{"compound": "tetragonal TaVIr₆Al₄", "space_group": "I4/mmm, #139", "method": "PBEsol", "D(E) averaged from about 0.4 eV below to about 0.4 eV above E_F [states/eV per atom]": 0.373}
{"compound": "monoclinic Hg₂ZnO₂", "space_group": "C2, #5", "method": "r2SCAN", "compression modulus [GPa]": 70}
{"compound": "orthorhombic InS", "space_group": "Pnnm", "method": "r²SCAN+U+rVV10", "magnetic moment per atom [μB/atom]": 0.00}
{"compound": "tetragonal KPmTe₄", "space_group": "P4/nbm, #125", "method": "r²SCAN+rVV10", "remark": "4f levels left out", "E above hull [meV/atom]": 0.0, "density ρ [g cm⁻³]": 5.59, "ΔE_f with SOC [eV/atom]": -1.124}
{"compound": "Sb₂₆Ge₁₂Te₆₂ glass", "method": "r²SCAN+rVV10", "remark": "a learned potential made the glass", "density ρ [g cm⁻³]": 5.695, "elastic modulus [GPa]": 21.684, "average atomic coordination": 2.680, "bond length (mean) [Å]": 2.827, "formation energy E_f [eV/atom]": 0.024}
{"compound": "YNiC2", "space_group": "Amm2", "method": "r2SCAN", "energy below which phonons contribute half of the electrical resistivity at 77 K [meV]": 10}
{"compound": "trigonal PbB₂O₃F₂", "space_group": "P31m, #157", "method": "HSE06+BSE", "binding energy of the first direct exciton [eV]": 0.853, "excitation energy of the lowest-lying bright excitonic state [eV]": 6.134, "real part of the complex refractive index at 589 nm with excitonic effects": 1.969}
{"compound": "amorphous Sb38Ge29Se33", "method": "r²SCAN+rVV10", "remark": "a learned potential made the glass; its conductivities tend to be high", "Cahill minimum lattice thermal conductivity at 300 K [W m-1 K-1]": 0.32, "glass-limit thermal conductivity from Cahill's formula for T ≫ Θ_D [W m-1 K-1]": 0.33, "v_L [km/s]": 2.65, "transverse sound speed c_T [km/s]": 1.48}